Simulation summary

Within r2SCAN, Ga9Ni4Sc11 (space group Cmmm) is found to have an electric field gradient Vzz at Ni of 5.58 ×10²¹ V/m², a ηQ(Ni) of 0.74, an absolute value of the nuclear quadrupole coupling constant of nickel of 21.9 MHz and a highest nuclear quadrupole resonance frequency of nickel of 11.9 MHz. Within r2SCAN, PtRhRuTi (space group Pmmm) is found to have an electric field gradient Vzz at Rh of -2.62 ×10²¹ V/m² and a ηQ(Rh) of 0.64. Cu2GeInTe4 (space group I-42m) was studied in r2SCAN+rVV10, where its electric field gradient Vzz at Cu equals -0.49 ×10²¹ V/m², its ηQ(Cu) equals 0.00, its absolute value of the nuclear quadrupole coupling constant of copper equals 2.60 MHz, its highest nuclear quadrupole resonance frequency of copper equals 1.30 MHz, its electric field gradient Vzz at In equals -1.90 ×10²¹ V/m² and its ηQ(In) equals 0.00. B4NdOs4 (space group P4_2/n) was studied in r2SCAN, where its electric field gradient Vzz at B equals 1.47 ×10²¹ V/m², its absolute value of the nuclear quadrupole coupling constant of boron equals 1.44 MHz and its highest nuclear quadrupole resonance frequency of boron equals 0.739 MHz. CdBr2·2H2O (space group C2/m) was studied in r2SCAN+rVV10, where its electric field gradient Vzz at H equals 3.93 ×10²¹ V/m², its ηQ(H) equals 0.14, its absolute value of the nuclear quadrupole coupling constant of hydrogen equals 0.272 MHz, its highest nuclear quadrupole resonance frequency of hydrogen equals 0.213 MHz, its electric field gradient Vzz at Br equals -11.8 ×10²¹ V/m² and its ηQ(Br) equals 0.52. Au2CaGeSe4 (space group I222) was studied in r2SCAN+rVV10, where its electric field gradient Vzz at Ca equals -2.86 ×10²¹ V/m², its ηQ(Ca) equals 0.28, its absolute value of the nuclear quadrupole coupling constant of calcium equals 2.82 MHz, its highest nuclear quadrupole resonance frequency of calcium equals 0.600 MHz and its electric field gradient Vzz at Ge equals -0.52 ×10²¹ V/m². Within r2SCAN, Co6SbY12 (space group Im-3) is found to have an electric field gradient Vzz at Sb of 0.00 ×10²¹ V/m². Within r2SCAN, Mg2AgAl3 (space group R-3m) is found to have an electric field gradient Vzz at Al of -0.40 ×10²¹ V/m², a ηQ(Al) of 1, an absolute value of the nuclear quadrupole coupling constant of aluminum of 1.43 MHz and a highest nuclear quadrupole resonance frequency of aluminum of 0.379 MHz. Pd2Sn2Y (space group P4/nmm) was studied in r2SCAN, where its electric field gradient Vzz at Y equals 2.55 ×10²¹ V/m² and its ηQ(Y) equals 0.00. K2MgPu2Se6 (space group C2/m) was studied in r2SCAN+rVV10, where its electric field gradient Vzz at K equals -1.49 ×10²¹ V/m², its ηQ(K) equals 0.01, its absolute value of the nuclear quadrupole coupling constant of potassium equals 2.18 MHz, its highest nuclear quadrupole resonance frequency of potassium equals 1.09 MHz, its electric field gradient Vzz at Mg equals -0.24 ×10²¹ V/m² and its ηQ(Mg) equals 0.12. PdSc2Sn (space group P2_1/m) was studied in r2SCAN, where its electric field gradient Vzz at Pd equals 4.80 ×10²¹ V/m², its ηQ(Pd) equals 0.17, its absolute value of the nuclear quadrupole coupling constant of palladium equals 76.6 MHz, its highest nuclear quadrupole resonance frequency of palladium equals 22.8 MHz, its electric field gradient Vzz at Sn equals 9.89 ×10²¹ V/m² and its ηQ(Sn) equals 0.07. Al2YZn9 (space group I4_1/amd) was studied in r2SCAN, where its electric field gradient Vzz at Y equals 1.13 ×10²¹ V/m², its ηQ(Y) equals 0.00, its electric field gradient Vzz at Al equals -1.48 ×10²¹ V/m², its ηQ(Al) equals 0.29, its absolute value of the nuclear quadrupole coupling constant of aluminum equals 5.24 MHz and its highest nuclear quadrupole resonance frequency of aluminum equals 1.55 MHz. O6Ra2SrTe (space group Fm-3m) was studied in r2SCAN, where its electric field gradient Vzz at Ra equals 0.00 ×10²¹ V/m², its electric field gradient Vzz at Sr equals 0.00 ×10²¹ V/m², its electric field gradient Vzz at Te equals 0.00 ×10²¹ V/m², its electric field gradient Vzz at O equals 9.53 ×10²¹ V/m², its ηQ(O) equals 0.00 and its absolute value of the nuclear quadrupole coupling constant of oxygen equals 5.90 MHz. Ag3Pd4Sc (space group I4/mmm) was studied in r2SCAN, where its electric field gradient Vzz at Sc equals -0.34 ×10²¹ V/m², its ηQ(Sc) equals 0.00, its absolute value of the nuclear quadrupole coupling constant of scandium equals 1.81 MHz, its highest nuclear quadrupole resonance frequency of scandium equals 0.388 MHz, its electric field gradient Vzz at Pd equals -6.29 ×10²¹ V/m² and its ηQ(Pd) equals 0.43. NbPdTi (space group P-3m1) was studied in r2SCAN, where its electric field gradient Vzz at Ti equals 0.71 ×10²¹ V/m², its ηQ(Ti) equals 0.00, its absolute value of the nuclear quadrupole coupling constant of titanium equals 4.23 MHz, its highest nuclear quadrupole resonance frequency of titanium equals 0.905 MHz, its electric field gradient Vzz at Nb equals -5.85 ×10²¹ V/m² and its ηQ(Nb) equals 0.00. Within r2SCAN, MnRh2W (space group P4/mmm) is found to have an electric field gradient Vzz at Rh of 2.77 ×10²¹ V/m² and a ηQ(Rh) of 0.40. Br6NpRb2Tl (space group P2_1/c) was studied in r2SCAN+U, where its electric field gradient Vzz at Rb equals -1.77 ×10²¹ V/m², its ηQ(Rb) equals 0.79, its absolute value of the nuclear quadrupole coupling constant of rubidium equals 5.70 MHz, its highest nuclear quadrupole resonance frequency of rubidium equals 3.13 MHz, its electric field gradient Vzz at Tl equals -2.62 ×10²¹ V/m² and its ηQ(Tl) equals 0.84. Within r2SCAN, Au2BaGaSn (space group I-4m2) is found to have an electric field gradient Vzz at Ba of 6.85 ×10²¹ V/m², a ηQ(Ba) of 0.00, an absolute value of the nuclear quadrupole coupling constant of barium of 39.1 MHz, a highest nuclear quadrupole resonance frequency of barium of 19.6 MHz, an electric field gradient Vzz at Ga of -3.29 ×10²¹ V/m² and a ηQ(Ga) of 0.00. MgCu2Au (space group Pmmn) was studied in r2SCAN, where its electric field gradient Vzz at Mg equals 0.24 ×10²¹ V/m², its ηQ(Mg) equals 0.21, its absolute value of the nuclear quadrupole coupling constant of magnesium equals 1.17 MHz, its highest nuclear quadrupole resonance frequency of magnesium equals 0.347 MHz, its electric field gradient Vzz at Cu equals 0.95 ×10²¹ V/m² and its ηQ(Cu) equals 0.90. Within r2SCAN+rVV10, C22H16Cd2N6O8 (space group P-1) is found to have an electric field gradient Vzz at Cd of -6.16 ×10²¹ V/m² and a ηQ(Cd) of 0.42. Within r2SCAN+U+rVV10, F8MgNi3 (space group R-3m) is found to have an electric field gradient Vzz at Mg of 1.37 ×10²¹ V/m², a ηQ(Mg) of 0.00, an absolute value of the nuclear quadrupole coupling constant of magnesium of 6.58 MHz, a highest nuclear quadrupole resonance frequency of magnesium of 1.97 MHz, an electric field gradient Vzz at Ni of 0.39 ×10²¹ V/m² and a ηQ(Ni) of 0.35. Within r2SCAN+U, Cr2MnNa3O6 (space group C2/m) is found to have an electric field gradient Vzz at Mn of -5.73 ×10²¹ V/m², a ηQ(Mn) of 0.86, an absolute value of the nuclear quadrupole coupling constant of manganese of 45.7 MHz, a highest nuclear quadrupole resonance frequency of manganese of 12.4 MHz, an electric field gradient Vzz at Cr of 2.48 ×10²¹ V/m² and a ηQ(Cr) of 0.52. Within r2SCAN+rVV10, HfI2S2 (space group C2/m) is found to have an electric field gradient Vzz at Hf of -2.76 ×10²¹ V/m², a ηQ(Hf) of 0.02, an absolute value of the nuclear quadrupole coupling constant of hafnium of 225 MHz, a highest nuclear quadrupole resonance frequency of hafnium of 48.2 MHz, an electric field gradient Vzz at I of -27.0 ×10²¹ V/m² and a ηQ(I) of 0.77. Within r2SCAN+rVV10, LaAgTe2 (space group P21/c) is found to have an electric field gradient Vzz at Ag of 3.28 ×10²¹ V/m², a ηQ(Ag) of 0.84, an electric field gradient Vzz at La of -5.62 ×10²¹ V/m², a ηQ(La) of 0.30, an absolute value of the nuclear quadrupole coupling constant of lanthanum of 28.0 MHz and a highest nuclear quadrupole resonance frequency of lanthanum of 5.95 MHz. Within r2SCAN+rVV10, AgPdSbTe3 (space group Pnma) is found to have an electric field gradient Vzz at Ag of 6.63 ×10²¹ V/m², a ηQ(Ag) of 0.09, an electric field gradient Vzz at Pd of 3.02 ×10²¹ V/m², a ηQ(Pd) of 0.57, an absolute value of the nuclear quadrupole coupling constant of palladium of 48.2 MHz and a highest nuclear quadrupole resonance frequency of palladium of 13.7 MHz. cryolite-type sodium yttrium chloride was studied in r2SCAN+rVV10, where its electric field gradient Vzz at Y equals -1.30 ×10²¹ V/m² and its ηQ(Y) equals 0.78. NiTiZn2 (space group I4/mmm) was studied in r2SCAN, where its electric field gradient Vzz at Ti equals -2.23 ×10²¹ V/m², its ηQ(Ti) equals 0.00, its absolute value of the nuclear quadrupole coupling constant of titanium equals 13.3 MHz, its highest nuclear quadrupole resonance frequency of titanium equals 2.86 MHz, its electric field gradient Vzz at Ni equals 1.88 ×10²¹ V/m² and its ηQ(Ni) equals 0.00. Within r2SCAN, Fe3Ga2Ni3 (space group Pmmm) is found to have an electric field gradient Vzz at Ga of -1.38 ×10²¹ V/m², a ηQ(Ga) of 0.76, an absolute value of the nuclear quadrupole coupling constant of gallium of 5.70 MHz and a highest nuclear quadrupole resonance frequency of gallium of 3.11 MHz. Within r2SCAN+rVV10, Br10K3ORe2 (space group I422) is found to have an electric field gradient Vzz at Re of 20.0 ×10²¹ V/m², a ηQ(Re) of 0.61, an absolute value of the nuclear quadrupole coupling constant of rhenium of 940 MHz, a highest nuclear quadrupole resonance frequency of rhenium of 265 MHz, an electric field gradient Vzz at O of 0.39 ×10²¹ V/m² and a ηQ(O) of 0.20. Sr2Re6S11 (space group R-3c) was studied in r2SCAN, where its electric field gradient Vzz at Sr equals -3.99 ×10²¹ V/m², its ηQ(Sr) equals 0.00, its absolute value of the nuclear quadrupole coupling constant of strontium equals 29.4 MHz, its highest nuclear quadrupole resonance frequency of strontium equals 4.90 MHz, its electric field gradient Vzz at Re equals 9.60 ×10²¹ V/m² and its ηQ(Re) equals 0.51. Within r2SCAN, In2O8PaTa (space group Cmmm) is found to have an electric field gradient Vzz at In of -5.91 ×10²¹ V/m², a ηQ(In) of 0.15, an absolute value of the nuclear quadrupole coupling constant of indium of 110 MHz, a highest nuclear quadrupole resonance frequency of indium of 18.3 MHz, an electric field gradient Vzz at Pa of 66.6 ×10²¹ V/m² and a ηQ(Pa) of 0.46. Within r2SCAN, Ag2BaF2S2Sr (space group P4mm) is found to have an electric field gradient Vzz at Ag of 1.33 ×10²¹ V/m², a ηQ(Ag) of 0.35, an electric field gradient Vzz at Ba of -0.012 ×10²¹ V/m², a ηQ(Ba) of 0.00, an absolute value of the nuclear quadrupole coupling constant of barium of 0.066 MHz and a highest nuclear quadrupole resonance frequency of barium of 0.033 MHz.